DFT results

Compound, Space group, Method, Remark, Result
Pb4SSeTe2, "R3m, #160", MACE-MPA-0 (machine-learned potential), -, cell volume V (hexagonal axes) 767.4 Å³; number of atoms in the cell 24; volume per atom 31.97 Å³
α-copper(II) molybdate, -, DFT (r2SCAN), -, volume of the conventional unit cell (36 atoms) 519.5 Å³
intermetallic V2TiGa2, "P4/mbm, #127", DFT (PBEsol), -, unit cell volume (10 atoms) 144.1 Å³
Hf3ZrSi4S4, "I4mm, #107", CHGNet 0.3.0+D3(BJ) (machine-learned potential), -, conventional cell volume 394.3 Å³; number of atoms in the cell 24; volume per atom 16.43 Å³
SrSb2, P21/m, rev-vdW-DF2, -, volume of the conventional unit cell (Z = 2) 188.7 Å³; volume per atom 31.45 Å³
Y2AgTe, Cmcm, r2SCAN+rVV10, -, unit-cell volume (Z = 4) 430.6 Å³; volume per atom 26.91 Å³
RbBe2PS, P3m1, DFT (r2SCAN), -, unit-cell volume (Z = 1) 93.20 Å³; volume per atom 18.64 Å³
Sn, Immm, DFT (PBE), -, cell volume (2 atoms) 55.59 Å³; volume per atom 27.79 Å³
manganese(II) tungstate, "I-4m2, #119", r2SCAN+U, -, unit cell volume (12 atoms) 160.3 Å³
magnesium rubidium phosphate, "Pna21, #33", DFT (r2SCAN), -, unit cell volume (Z = 4) 445.2 Å³; volume per atom 15.90 Å³
magnesium manganese vanadium oxide (Mg7MnV6O14), "R-3, #148", r2SCAN+U, -, cell volume V (hexagonal axes) 817.3 Å³; number of formula units Z 3
magnesium vanadium oxide (MgV4O8), "Imm2, #44", hybrid DFT (HSE06), -, unit cell volume (26 atoms) 290.4 Å³; volume per atom 11.17 Å³
lithium cobalt oxide (Li4Co7O14), "C2/m, #12", r2SCAN+U, -, conventional cell volume (Z = 2) 455.0 Å³
intermetallic MgAg7, "Fm-3m, #225", revTPSS, -, cell volume V 538.6 Å³; number of formula units Z 4; volume per atom 16.83 Å³
Ge, Ia-3, PET-OMAD-S (machine-learned potential), -, unit-cell volume 333.7 Å³; number of atoms in the cell 16
double perovskite Gd2ZnTiO6, -, DFT (r2SCAN), -, cell volume V (Z = 2) 232.8 Å³; volume per atom 11.64 Å³
IrB, P4/nmm, DFT (PBEsol), -, cell volume V (4 atoms) 42.13 Å³
scandium platinum silicide (ScPtSi2), "Pnma, #62", DFT (r2SCAN), -, unit cell volume (Z = 4) 271.4 Å³; volume per atom 16.96 Å³
magnesium silver antimonide (Mg5Ag2Sb4), "Cmm2, #35", DFT (r2SCAN), -, unit cell volume 579.0 Å³; number of atoms in the cell 22; volume per atom 26.32 Å³
silver mercury aluminum oxide (AgHg2AlO4), "I-42m, #121", r2SCAN+rVV10, -, unit cell volume (Z = 2) 236.1 Å³
intermetallic LiSrBi, "Pnma, #62", DFT (PBEsol), -, unit cell volume 336.6 Å³; number of atoms in the cell 12; volume per atom 28.05 Å³
palladium copper silicide (Pd4Cu3Si), "I4/mmm, #139", DFT (r2SCAN), -, unit-cell volume 210.4 Å³; number of atoms in the cell 16
lithium gallium aluminum oxide (Li3Ga2AlO6), "C2/m, #12", DFT (r2SCAN), -, unit cell volume (24 atoms) 205.0 Å³; volume per atom 8.540 Å³
GaAlIn3BAs6, "Cm, #8", hybrid DFT (HSE06), -, unit-cell volume 569.4 Å³; number of formula units Z 2
CsSbI4, "Cmmm, #65", PET-MAD-S 1.6 (machine-learned potential), -, unit cell volume 658.7 Å³; number of formula units Z 2; volume per atom 54.90 Å³
cubic vacancy-ordered double perovskite rubidium hexaiodostannate(IV), -, DFT (PBE), -, unit cell volume (Z = 4) 1676 Å³
magnesium yttrium niobium oxide (Mg2YNbO6), "R3, #146", DFT (PBEsol), -, "unit cell volume (hexagonal axes, 30 atoms) 346.3 Å³; volume per atom 11.54 Å³"
Li2GaAlGe2, R3m, SevenNet-l3i5+D3(BJ) (machine-learned potential), -, unit cell volume (hexagonal axes) 315.2 Å³; number of formula units Z 3
Cd2ZnTe3, I-4m2, PET-OMat-S+D3(BJ) (machine-learned potential), -, conventional cell volume 389.1 Å³; number of atoms in the cell 12
rubidium niobium oxide (Rb3NbO8), "I-42m, #121", MACE-MPA-0 (machine-learned potential), -, unit cell volume (Z = 2) 425.4 Å³
molybdenum monoarsenide, "P63/mmc, #194", DFT (r2SCAN), -, volume of the conventional unit cell (4 atoms) 64.82 Å³
KSbN2, Fd-3m, DFT (PBEsol), doubtful: two programs disagree under PBEsol, volume of the conventional unit cell 699.8 Å³; number of formula units Z 8; volume per atom 21.87 Å³